Calculated properties

Calculations on Hf on Al's site next to Li on Al's site in wurtzite AlN in P63mc with HSE06 yield a binding energy of the complex ((Hf_Al-Li_Al) (q = +1) formed from Hf_Al (q = +1) + Li_Al (q = 0), energy released on pairing) of 0.43 eV, a binding energy of the complex ((Hf_Al-Li_Al) (q = 0) formed from Hf_Al (q = +1) + Li_Al (q = -1), energy released on pairing) of 0.84 eV and a binding energy of the complex ((Hf_Al-Li_Al) (q = -1) formed from Hf_Al (q = +1) + Li_Al (q = -2), energy released on pairing) of 1.37 eV.